Q: What does r²SCAN+rVV10 give for C14 NbMn<sub>2</sub>?
A: The unit-cell volume is 173.6 Å³, the number of atoms in the cell is 12 and the volume per atom is 14.47 Å³.

Task: estimate the r²SCAN+rVV10 result for Cs<sub>2</sub>CeAt<sub>6</sub> [I4/m, tetragonal].
Answer: unit-cell volume 884.5 Å³ and number of atoms in the cell 18

Task: estimate the WC result for Ag<sub>2</sub>PbBr<sub>4</sub> [C2/m, monoclinic].
Answer: unit-cell volume 420.4 Å³ and number of formula units Z 2

Task: estimate the HSE06 result for V<sub>2</sub>W<sub>2</sub>O<sub>9</sub> [R-3c, rhombohedral].
Answer: unit-cell volume (hexagonal axes, Z = 6) 837.7 Å³

Q: What does r²SCAN give for KZnScTe<sub>3</sub> [Cmcm, orthorhombic]?
A: The unit-cell volume is 754.6 Å³ and the number of atoms in the cell is 24.

Q: What does SevenNet-l3i5 (machine-learned potential) give for Ga<sub>4</sub>AlN<sub>5</sub> [R-3m, rhombohedral]?
A: The unit-cell volume (hexagonal axes) is 284.6 Å³ and the number of formula units Z is 3.

Q: What does r²SCAN+rVV10 give for Ti4NiAg [P4/mmm]?
A: The unit-cell volume (Z = 1) is 93.79 Å³ and the volume per atom is 15.63 Å³.

Q: What does r²SCAN+rVV10 give for Zn2Sn2As3P [C2]?
A: The unit-cell volume (16 atoms) is 388.3 Å³.

Task: estimate the r²SCAN result for RbSb [P2<sub>1</sub>2<sub>1</sub>2<sub>1</sub>, orthorhombic].
Answer: unit-cell volume (Z = 8) 694.7 Å³ and volume per atom 43.42 Å³

Q: What does LDA give for Pt2Ge [Pnma]?
A: The unit-cell volume (12 atoms) is 181.0 Å³ and the volume per atom is 15.08 Å³.

Q: What does r²SCAN+D4 give for ThTeIF [P2<sub>1</sub>/m, monoclinic]?
A: The unit-cell volume (Z = 2) is 221.3 Å³.

Q: What does r²SCAN+rVV10 give for Sn2OF2 [C2/m]?
A: The unit-cell volume (20 atoms) is 359.8 Å³ and the volume per atom is 17.99 Å³.

Q: What does PBEsol give for In<sub>3</sub>Al<sub>4</sub>P<sub>3</sub>As<sub>4</sub> [R3m, rhombohedral]?
A: The unit-cell volume (hexagonal axes) is 1003 Å³, the number of atoms in the cell is 42 and the volume per atom is 23.88 Å³.

Task: estimate the r²SCAN result for NiPt7 [Fm-3m].
Answer: unit-cell volume 475.2 Å³ and number of formula units Z 4

Q: What does MACE-MPA-0 (machine-learned potential) give for Mg<sub>2</sub>TiSn<sub>3</sub>O<sub>10</sub> [Cm, monoclinic]?
A: The unit-cell volume (32 atoms) is 416.5 Å³.

Q: What does PBEsol give for CoTi<sub>2</sub> [Fm-3m, cubic]?
A: The unit-cell volume is 187.3 Å³, the number of atoms in the cell is 12 and the volume per atom is 15.61 Å³.